Computed values

Task: estimate the DFT-r2SCAN result for HfTi3Si4 [Pm] (+1% biaxial strain in the (001) plane).
Answer: longest Ti–X distance (X = first-shell neighbor) 2.820 angstrom and εzz (z normal to the (001) plane) -0.815 %

Q: What does DFT-r2SCAN give for TiMoN2 [Imm2] (-0.8% biaxial strain in the (001) plane)?
A: The longest Ti–X distance (X = first-shell neighbor) is 2.167 angstrom and the εzz (z normal to the (001) plane) is 0.368 %.